Task: estimate the PBEsol result for Ir1 Ru1 in P6̄m2, no. 187.
Answer: entropy S at T = 298.15 K 62.52 J/(mol K)

Task: estimate the PBEsol result for Ga1 Ge1 H1 Sr1 in P3m1, no. 156.
Answer: entropy S at T = 298.15 K 114.32 J/(mol K)

Task: estimate the PET-OMAD-S (machine-learned potential) result for AlB2-type ScB₂ (pressurized to 20 GPa).
Answer: entropy S at T = 298.15 K 28.848 J/(mol K)

Task: estimate the PBEsol result for hexagonal TaB₂ (pressurized to 6 GPa).
Answer: entropy S at T = 298.15 K 45.96 J/(mol K)
Experiment gives TaB2 (P6/mmm) at ambient pressure a standard entropy of 44.4 J/(mol K) (298 K).

Q: What does PBEsol give for O3-type NaCoO₂?
A: The entropy S at T = 298.15 K is 60.16 J/(mol K).

Q: What does PET-OMAD-S (machine-learned potential) give for Cd1 Mg1 Te2 in P3m1, no. 156?
A: The entropy S at T = 298.15 K is 174.16 J/(mol K).

Task: estimate the PET-OMAD-S (machine-learned potential) result for 3R-CuAlO₂.
Answer: entropy S at T = 298.15 K 67.28 J/(mol K)
In the lab, it shows a standard entropy of 67 J/(mol K) (298 K).

Task: estimate the PBEsol result for hexagonal NiTe.
Answer: entropy S at T = 298.15 K 77.30 J/(mol K)
Experimentally, NiTe (P63/mmc) has a standard entropy of 19.13 cal/(mol K) (NiAs type, 298 K).

Task: estimate the PBEsol result for hcp Re in P63/mmc.
Answer: entropy S at T = 298.15 K 36.53 J/(mol K)
Experimentally, Re (P63/mmc) has a standard entropy of 37 J/(mol K) (298 K).

Task: estimate the PBEsol result for AlB2-type NbB₂ in P6/mmm, no. 191.
Answer: entropy S at T = 298.15 K 39.03 J/(mol K)
In experiments on it, the standard entropy is 37.7 J/(mol K) (298 K).

Q: What does PBEsol give for Hg1 K4 P2 in R3̄m, no. 166?
A: The entropy S at T = 298.15 K is 303.31 J/(mol K).

Task: estimate the PBEsol result for Ga1 N3 Sc2 in I4/mmm, no. 139.
Answer: entropy S at T = 298.15 K 112.14 J/(mol K)

Q: What does PET-OMAD-S (machine-learned potential) give for Al1 In1 N2 in R3m, no. 160?
A: The entropy S at T = 298.15 K is 66.80 J/(mol K).

Q: What does PBEsol give for K1 P1 Zn1 in P6₃/mmc, no. 194?
A: The entropy S at T = 298.15 K is 103.50 J/(mol K).

Q: What does PBEsol give for Be1 O4 S1 in I4̄, no. 82?
A: The entropy S at T = 298.15 K is 79.68 J/(mol K).
As measured, it has a standard entropy of 77.9 J/(mol K) (α, tetragonal, 298 K).

Q: What does PET-OMAD-S (machine-learned potential) give for LiBeP in P4/nmm?
A: The entropy S at T = 298.15 K is 52.86 J/(mol K).